Task: estimate the HSE06 result for tetragonal As4 Be1 Hg1 Pb2 in No. 121.
Answer: cell volume V 420.4 Å³ and number of atoms in the cell 16

Q: What does PBEsol give for tetragonal Al1 Pd2 Sb1 Zr2 in No. 122?
A: The conventional cell volume is 484.3 Å³ and the number of formula units Z is 4.

Q: What does SevenNet-0 (machine-learned potential) give for wurtzite zinc telluride?
A: The volume of the unit cell is 118.4 Å³ and the number of atoms in the cell is 4.

Task: estimate the PBE result for cubic Li7 Na1 O4 in No. 215.
Answer: cell volume 109.4 Å³ and number of formula units Z 1

Task: estimate the r2SCAN result for triclinic Rb2Se2O5 (rubidium pyroselenite) in No. 1.
Answer: cell volume 190.0 Å³, number of formula units Z 1 and volume per atom 21.11 Å³

Q: What does r2SCAN give for monoclinic Cu1 Fe1 Pd8 Pt1 in No. 8?
A: The volume of the unit cell (Z = 2) is 319.6 Å³.

Task: estimate the SevenNet-0 (machine-learned potential) result for hexagonal Al1 Be1 in No. 187.
Answer: unit cell volume (2 atoms) 25.46 Å³

Task: estimate the r²SCAN+U result for triclinic C4 Fe2 Mg1 O12 in No. 2.
Answer: unit cell volume 189.0 Å³ and number of formula units Z 1